With r2SCAN, we obtain for CaSnO3 in R-3 a hole mass in the heaviest direction of 4.201 mₑ and a holes' distance to the next band at their edge of 0.22 eV. With PBE, we obtain for Nb₆SiB₂ in P6̄2m a formation energy of -0.28 eV/atom. With r2SCAN, we obtain for BaPaTaO₆ in F4̄3m a density of 7.40 g/cm³ and a cohesive energy of 7.15 eV/atom. With HSE06@PBE, we obtain for hexagonal La₂O₃ a calculated smallest direct gap of 5.817 eV. In experiments on La2O3 (C-form, Ia-3), the optical gap is 5.6 eV (film, onset of strong absorption, UV absorption edge). Calculations on BaSr₂Sb₂ in P3̄m1 with r2SCAN yield a density of 4.30 g/cm³, an energy above competing phases of -3 meV/atom and a cohesive energy of 3.42 eV/atom. Calculations on CoOF in Pmn2₁ with r2SCAN+U yield a density of 4.97 g/cm³. With PBE, we obtain for HgMgZn₄S₄Se₂ in Cm a volume of 22.8 Å³/atom. With r2SCAN, we obtain for CsWO₃F in P1 a volume of 16.6 Å³/atom. With a learned potential, quasi-harmonic to first order, on a structure that the potential relaxed and DFT didn't, we obtain for Sc₃P in Pnma a mean linear thermal expansion at 300 K by a learned potential of 9.8 10⁻⁶/K, a mean linear thermal expansion from 300 to 1000 K by a learned potential of 10.5 10⁻⁶/K, a mean Grüneisen parameter at 300 K by a learned potential of 1.24, a thermal pressure coefficient at 300 K by a learned potential of 2.29 MPa/K, a thermal expansion along a at 300 K by a learned potential of 9.2 10⁻⁶/K and a thermal expansion along b at 300 K by a learned potential of 12.5 10⁻⁶/K. Calculations on AlBPSb in P3m1 with LDA yield an electron effective mass of 0.26 m_e. With PBEsol, we obtain for SrSi2 in P-3m1 a resistivity times mean free path, ρλ (mean over directions) of 29.12 10⁻¹⁶ Ω m², a resistivity times mean free path, ρλ (in the basal plane) of 25.66 10⁻¹⁶ Ω m², a resistivity times mean free path, ρλ (along c) of 39.85 10⁻¹⁶ Ω m², a Poisson's ratio (Hill average) of 0.249, a longitudinal speed of sound in a polycrystal of 5.522 km/s and a transverse speed of sound in a polycrystal of 3.193 km/s. Calculations on RbFe(SeO₄)₂ in P3̄ with r2SCAN+U yield a largest atomic moment of 4.05 μB, a magnetisation of 0.00 T and a lead of parallel spins over the best other order of -1 meV per magnetic atom. Calculations on ZrTaC2 in P-6m2 with PBEsol yield a resistivity times mean free path, ρλ (in the basal plane) of 9.737 10⁻¹⁶ Ω m² and a resistivity times mean free path, ρλ (along c) of 7.700 10⁻¹⁶ Ω m². Calculations on Li₄SiO₄ in Cm with HSE06 yield a calculated least direct gap of 7.69 eV. With PBEsol, we obtain for PtAgCu₂ in I4̄m2 a bulk modulus of 179 GPa. Calculations on SbSiI7 in P63 with r2SCAN+rVV10 yield a volume of 43.0 Å³/atom.